Crystal & Symmetry & System & Method & Remark & Result \\
\hline
Sc$_2$PdO & C2/m & - & DFT-r2SCAN & - & colour parameter L* 69; a* value 5; colour coordinate b* 9; chroma (C*$_{ab}$) 10 \\
Hf$_3$TiC$_2$N$_2$ & Pmm2 & cell parameters taken from Hf$_3$ZrC$_2$N$_2$ & DFT-r2SCAN & - & density of states within about 0.2 eV of the Fermi energy 0.228 states/eV per atom \\
(001) K$_2$NbCl$_2$Br$_4$ surface & C2/m & 11.8 Å slab & TM & doubtful: it includes the strain energy of another functional's geometry & γ$_{surf}$ 0.11 J m⁻² \\
YFeIr & Imma & - & DFT-r2SCAN & - & N(E$_F$) with SOC 0.61 per eV per atom; cohesive energy including spin-orbit coupling 5.61 eV atom⁻¹ \\